formula & space group & method & result \\
\hline
AlW & Cmmm & DFT (PBEsol) & conventional cell volume (Z = 2) 60.30 Å³ \\
Mn5NiPd20I2 & P4mm & DFT (r2SCAN) & conventional cell volume (Z = 1) 459.8 Å³; volume per atom 16.42 Å³ \\
Zn2GaO2N & Cmc21 & hybrid DFT (HSE06) & conventional cell volume (Z = 4) 283.0 Å³; volume per atom 11.79 Å³ \\
CoF3 & P21/c & r2SCAN+U & conventional cell volume 196.2 Å³; number of formula units Z 4; volume per atom 12.26 Å³ \\
NiMo3 & P2/m & MACE-MPA-0 (machine-learned potential) & conventional cell volume (Z = 1) 58.16 Å³ \\
Mn2Fe2Pd3Ni & F222 & DFT (PBEsol) & conventional cell volume 420.2 Å³; number of atoms in the cell 32 \\
Ba2SrAs2 & P-3m1 & DFT (PBEsol) & conventional cell volume 174.9 Å³; number of formula units Z 1 \\
Zr6AgAu & Pm-3 & DFT (r2SCAN) & conventional cell volume (8 atoms) 169.0 Å³ \\
BeGeN2 & I-42d & DFT (r2SCAN) & conventional cell volume 147.0 Å³; number of formula units Z 4 \\
Li & Fm-3m & DFT (PBEsol) & conventional cell volume 81.42 Å³; number of atoms in the cell 4 \\
G-phase Ta6Co16Si7 & - & DFT (r2SCAN) & conventional cell volume 1376 Å³; number of formula units Z 4 \\
MgCdCu2O4 & Pm & DFT (r2SCAN) & conventional cell volume 99.35 Å³; number of atoms in the cell 8 \\
Zr4C2AsSe & P-6m2 & hybrid DFT (HSE06) & conventional cell volume 129.8 Å³; number of atoms in the cell 8 \\
Mg2Pb3As3 & P4mm & DFT (PBEsol) & conventional cell volume (Z = 1) 188.6 Å³ \\
MgHg2Te3 & Imm2 & DFT (PBEsol) & conventional cell volume (Z = 2) 410.2 Å³ \\
Hf6C3O2N & C2/m & DFT (r2SCAN) & conventional cell volume (Z = 2) 291.6 Å³ \\